Computed values

We ran r2SCAN meta-GGA on Mg₃NiCu₂ (space group No. 65) and found that its formation energy is -0.06 eV/atom.
We ran r2SCAN meta-GGA on Li6CdPb (space group R-3m) and found that its interband ε2 (0.5 eV) is 71, its interband ε2 (0.75 eV) is 28, its interband ε2 (1 eV) is 16, its interband ε2 (1.25 eV) is 14, its interband ε2 (1.5 eV) is 13 and its interband ε2 (2 eV) is 5.1.
When Im-3m Nb(100) on R-3 CaPtF6(11-20) is calculated with r2SCAN+rVV10 with HSE06 band edges (remark: this method failed a lab check: a barrier's change between two metals on one substrate), the electron barrier is 1.56 eV and the hole barrier is 3.08 eV.
We ran r2SCAN meta-GGA on Sc₁₁Pd₄Al₉ (space group No. 65) and found that its colour CIELAB (L*) is 80, its colour CIELAB (a*) is -1, its colour CIELAB (b*) is 3 and its colour CIELAB (C*) is 3.
We ran DFT (PBEsol) on CrC₂ (space group No. 181) and found that its lowest optical phonon at the zone centre (negative if imaginary) is -474.5 cm⁻¹.
When Sr2Ca3Sb4 (space group P21/c) is calculated with r2SCAN+rVV10, the hole mass (at 18° from a) is 0.36 m_e, the hole mass (at 18° from the normal to the ab plane) is 1.2 m_e and the hole mass (along b) is 1.3 m_e.
We ran DFT-LDA on a sheet of Hf3SSe2Te3 (space group R3) (1 layer) and found that its work function is 4.98 eV.
When KGe (space group I41/acd) is calculated with r2SCAN meta-GGA, the hole mass (in the ab plane) is 0.90 m_e and the hole mass (along c) is 0.95 m_e.
We ran r2SCAN+rVV10 on Y3MgC3 (space group Pmma) and found that its formation energy is -0.42 eV/atom.
When K₂Cr₃Hf₄Si₃O₂₄ (space group No. 5) is calculated with HSE06 hybrid DFT, the calculated least direct gap is 2.89 eV.
When In2AsP (space group P-4m2) is calculated with DD-r2SCANH with spin-orbit coupling, the excess of the least direct gap over the band gap by DD-r2SCANH is 0.00 eV.
When FeB2 (space group P63/mmc) is calculated with r2SCAN meta-GGA, the mean interband ε2 from 800 to 2500 nm is 24.